Simulation summary

With DFT (r2SCAN), we obtain for Fe2Ru4GaAl [P4/mmm, tetragonal] a volume of the unit cell of 105.1 Å³, a number of formula units Z of 1 and a volume per atom of 13.14 Å³.
With SevenNet-0+D3(BJ) (machine-learned potential), we obtain for Cd2MnZnTe4 [Cm] a unit cell volume of 507.8 Å³, a number of formula units Z of 2 and a volume per atom of 31.74 Å³.
With hybrid DFT (HSE06), we obtain for Cs2TiF2Br2Cl2 [Fmmm, orthorhombic] a unit cell volume (Z = 4) of 1152 Å³.
With r2SCAN+U, we obtain for La2NpO4S [R-3m, rhombohedral] a conventional cell volume (hexagonal axes) of 416.2 Å³ and a number of formula units Z of 3.
Calculations on monoclinic Nb6C5 with r2SCAN+SOC yield a cell volume V of 268.9 Å³ and a number of atoms in the cell of 22.
Calculations on CrCo7 [P4/mmm] with MEAM (force field) yield a conventional cell volume of 88.61 Å³ and a number of formula units Z of 1.
With r2SCAN+rVV10, we obtain for NbSbO5 [P4/n, tetragonal] a unit cell volume of 183.8 Å³ and a number of atoms in the cell of 14.
With DFT (r2SCAN), we obtain for magnetoplumbite-type strontium hexaaluminate a unit cell volume of 589.4 Å³, a number of formula units Z of 2 and a volume per atom of 9.210 Å³.
With DFT (r2SCAN), we obtain for ScPd5Ga2 [I4/mmm, tetragonal] a unit-cell volume of 241.0 Å³ and a number of atoms in the cell of 16.
Calculations on TaRh [P21/m, monoclinic] with PET-OMat-S (machine-learned potential) yield a conventional cell volume (4 atoms) of 64.32 Å³.
Calculations on WIr5Al4 [P4/mmm, tetragonal] with DFT (r2SCAN) yield a unit cell volume (10 atoms) of 136.7 Å³ and a volume per atom of 13.67 Å³.
Calculations on La2CuGaSb [P4/mmm, tetragonal] with r2SCAN+rVV10 yield a volume of the conventional unit cell of 138.1 Å³ and a number of atoms in the cell of 5.
With GFN1-xTB (tight binding), we obtain for zirconium disulfide [P42/nmc, tetragonal] a volume of the unit cell of 125.8 Å³ and a number of formula units Z of 2.
With DFT (PBE), we obtain for LiAgS [I4/mmm, tetragonal] a volume of the conventional unit cell (Z = 8) of 554.1 Å³ and a volume per atom of 23.09 Å³.
Calculations on GaAl4N5 [Imm2, orthorhombic] with PET-MAD-S 1.6 (machine-learned potential) yield a volume of the conventional unit cell of 212.6 Å³ and a number of formula units Z of 2.
With PET-OMat-S (machine-learned potential), we obtain for Re3Ru [Imm2, orthorhombic] a volume of the conventional unit cell of 117.6 Å³ and a number of atoms in the cell of 8.
With DFT (PBEsol), we obtain for Ga7AlBi8 [P-4m2, tetragonal] a cell volume V of 508.7 Å³ and a number of formula units Z of 1.
Calculations on TeBr [C2/m, monoclinic] with PET-OMat-S+D3(BJ) (machine-learned potential) yield a volume of the conventional unit cell (16 atoms) of 515.4 Å³ and a volume per atom of 32.21 Å³.
Calculations on CsZn2I5 [C2] with DFT (PBEsol) yield a unit-cell volume of 641.3 Å³ and a number of formula units Z of 2.
With DFT (r2SCAN), we obtain for Ga2Al4Sb3As3 [Cm, monoclinic] a unit cell volume of 626.1 Å³ and a number of formula units Z of 2.
With DFT (r2SCAN), we obtain for BiNbO4 [Pnna] a unit cell volume (Z = 4) of 336.0 Å³ and a volume per atom of 14.00 Å³.
With DFT (r2SCAN), we obtain for Rb2CO3 [Cmcm] a unit cell volume of 774.0 Å³ and a number of formula units Z of 4.
With DFT (r2SCAN), we obtain for Ta2Mo4C3 [C2/m, monoclinic] a cell volume V of 233.0 Å³ and a number of atoms in the cell of 18.
With rev-vdW-DF2, we obtain for hcp strontium a volume of the unit cell (2 atoms) of 110.7 Å³.